[PET-OMat-S (machine-learned potential)] monoclinic Zr4CoPdP2 (Pm, no. 6): unit cell volume = 139.9 Å³, number of formula units Z = 1
[PET-OMat-S (machine-learned potential)] PbS2 (Pnnm): conventional cell volume (6 atoms) = 172.9 Å³